{"formula": "HfPd7Au4", "sg": "P-1", "xc": "r2SCAN", "E_hull [meV per atom]": 19, "energy of cohesion [eV atom⁻¹]": 4.43, "Fermi-level density of states [per eV per atom]": 0.35, "band value of the electronic specific heat coefficient [mJ/(mol K²)]": 10.0, "crystal density [g cm⁻³]": 14.73, "DFT+SOC formation energy [eV atom⁻¹]": -0.372}
{"formula": "orthorhombic BaCuSb3", "sg": "Cmcm", "xc": "r2SCAN+rVV10", "E_hull [meV per atom]": 65, "energy of cohesion [eV atom⁻¹]": 3.44, "Fermi-level density of states [per eV per atom]": 0.42, "band value of the electronic specific heat coefficient [mJ/(mol K²)]": 4.95, "crystal density [g cm⁻³]": 6.78, "DFT+SOC formation energy [eV atom⁻¹]": -0.492}